1. Zr5Te6 in P-3m1, no. 164, Pb_Zr (site 4 of 4), on 1 of 15 sublattice sites: SG4 (remark: doubtful: it includes the strain energy of another functional's geometry) ΔE_sub 2.64 eV
2. MgAu4Zn2 in I4/mmm, no. 139: DFT-r2SCAN average Bader volume per Mg atom 5.6 Å³, average Bader volume per Au atom 23.7 Å³, average Bader volume per Zn atom 11.5 Å³
3. ScNbO4 in I41/a: DFT-r2SCAN vibrational free energy F_vib at T = 50 K 70 meV per atom, vibrational free energy F_vib at T = 100 K 69 meV per atom, vibrational free energy F_vib at T = 200 K 60 meV per atom, vibrational free energy F_vib at T = 298 K 45 meV per atom, vibrational free energy F_vib at T = 600 K -38 meV per atom, vibrational free energy F_vib at T = 1000 K -202 meV per atom
4. Ta2WRu5B2 in P4/mbm, no. 127: DFT-r2SCAN Re εr at 633 nm wavelength 25, imaginary relative permittivity (2nk) at 633 nm 25
5. ThNF in R-3m, no. 166: HSE06+BSE (remark: doubtful) binding energy Eb of the lowest-energy direct exciton 0.523 eV, index of refraction n at a wavelength of 589 nm accounting for electron-hole attraction 2.352
6. HgIn in R-3m, no. 166: DFT-r2SCAN shear modulus of elasticity 6.9 GPa, Young modulus 19.5 GPa, lateral contraction ratio ν 0.41, crystal density 10.2 g/cm^3, hydrostatic bulk modulus 32.1 GPa, universal anisotropy factor AU 7.6
7. Hf2TiAlC in P4/mmm, no. 123: DFT-r2SCAN average Bader volume per Hf atom 16.0 Å³, average Bader volume per Ti atom 11.8 Å³, average Bader volume per Al atom 24.9 Å³, average Bader volume per C atom 14.1 Å³
8. NaTlCaO3 in P21/m, no. 11: r²SCAN with spin–orbit coupling valence-band spin splitting Δv 0.00 meV, linear spin-splitting coefficient for holes 0.00 eV Å, conduction-band spin splitting 0.00 meV, conduction-band spin-splitting coefficient α 0.00 eV Å
9. La3Fe4CmO12 in Pm, no. 6: r²SCAN+U hole mass mh at 21 degrees from [101] 1.0 m_e, hole mass mh at 22 degrees from [10−1] 1.9 m_e, hole effective mass along b 4.1 m_e
10. C12H8CdN2O4S in P-421m: r²SCAN+rVV10 shifted to the HSE06 gap real part of the refractive index at 589 nm with the electric field perpendicular to c 1.63, RI at 589 nm (along c) 2.12
11. Pd5Cu2In2 in P4/mmm, no. 123: DFT-r2SCAN volume 15.2 Å³ per atom
12. NiRu2Pt8 in C2/m, no. 12: DFT-r2SCAN Ni-site Vzz 4.89 ×10²¹ V/m², η of the EFG at Ni 0.55, magnitude of e²qQ/h at the Ni site 19.1 MHz, position of the highest-frequency peak in the nickel NQR spectrum 10.0 MHz, η of the EFG at Ru 0.67
13. CaGeSi in P2/m: DFT-r2SCAN Drude plasma energy ħΩ_p 1.85 eV, rms Fermi velocity ⟨v_F²⟩^(1/2) 4.23 ×10⁵ m/s, interconnect figure of merit ρλ 69.6 ×10⁻¹⁶ Ω m², minimum plasma frequency 1.59 eV, ωp,max 2.24 eV, ρλ along the most favorable axis 56.4 ×10⁻¹⁶ Ω m²
14. Pd6PtZn in P4/mmm, no. 123: DFT-r2SCAN perceptual lightness L* 86, redness (a*) 1, CIELAB b* 6, chroma in the CIE L*a*b* colour space 6
15. NaCrHf2F11 in P-1, no. 2: DFT-HSE06 theoretical bandgap energy 4.28 eV
16. Sb2Se2S in R-3m, no. 166: HSE06 with spin–orbit coupling intrinsic Seebeck coefficient along the a axis at 300 K -106 μV/K, intrinsic Seebeck coefficient along the a axis at 600 K -64 μV/K, intrinsic Seebeck coefficient along the a axis at 900 K -40 μV/K, Seebeck coefficient along c at zero doping and T = 600 K 75 μV/K, Seebeck coefficient along c at zero doping and T = 900 K 124 μV/K
17. La2P in Pnnm, no. 58: DFT-PBEsol (remark: without LO-TO splitting) ω_max(Γ) 278 cm^-1
18. beta-PtO2 in Pnnm, N on O's site, in equilibrium with the phases into which the crystal would decompose: r²SCAN with HSE06 band edges midgap formation energy 2.42 eV
19. AgCuFe2O4 in P-6m2, no. 187: r²SCAN+U 1D u_rms(Ag) at 0 K 0.041 Å, 1D u_rms(Cu) at 0 K 0.050 Å, 1D u_rms(Fe) at 0 K 0.040 Å, 1D u_rms(O) at 0 K 0.053 Å
20. Mo3Ni in Cmmm: DFT-r2SCAN E_form 0.07 eV atom⁻¹
21. amorphous 73SiO2-27CaO (mol%): r²SCAN+rVV10 (remark: a learned potential made the glass) volumetric mass density 2.59 g/cm^3
22. Ca2Ni3As4 in P4mm, no. 99: DFT-r2SCAN crystal density 5.83 g/cm^3
23. NiTa8C4S8 in R-3m: DFT-r2SCAN magnetic moment at the Ni site 1.21 μ_B
24. NaY(PO4)F in C2/m, no. 12, absolute temperature 300 K: DFT-r2SCAN cubic force at classical thermal amplitudes (% of harmonic) 13, percent of heat-carrying phonon scattering due to four-phonon processes 25, percent of lattice heat conduction due to interband phonon tunneling 26
25. Cd4Be3Si3O12Te in P-43n: DFT-r2SCAN ratio of bulk modulus to shear modulus 2.77, P-wave velocity VP 6.24 km s⁻¹, transverse speed of sound 3.08 km s⁻¹, average elastic wave velocity vm 3.46 km s⁻¹, Debye characteristic temperature 430 K, minimum lattice thermal conductivity κ_min 1.2 W/(m·K)
26. NaAuUSe3 in Cmcm: r²SCAN+rVV10 conduction-band effective mass along c 1.3 m_e, electron effective mass along [100] 6.5 m_e
27. ZrV3O6 in R-3, on the lattice of ZrNb3O6: DFT-HSE06 magnetic moment per atom 0.60 μ_B/atom
28. Li2Mg2TlGaO6 in C2, no. 5: DFT-PBEsol frequency of the lowest Γ-point optical mode (negative values denote imaginary frequencies) 124.8 cm^-1, average high-frequency dielectric constant 4.462, direction-averaged n(0) 2.112
29. KMgInP2 in C2/m, no. 12: r²SCAN+rVV10 volume 27.1 Å³ per atom
30. Y3TiO in Pm-3m, no. 221: DFT-PBEsol E_form -1.09 eV atom⁻¹
31. YHfF7 in P21, no. 4: r²SCAN shifted to the HSE06 gap long-wavelength index of refraction 1.47, optical permittivity ε_opt 2.15, index of refraction at 589 nm 1.47, long-wavelength refractive-index anisotropy 0.013, birefringence Δn at 589 nm 0.014, Vd 92
32. Y3Ni2Au in P4/mmm, no. 123, constrained to the Y3Ni2Cu lattice: DFT (LDA) density of states within about 0.2 eV of the Fermi energy 0.729 states/eV per atom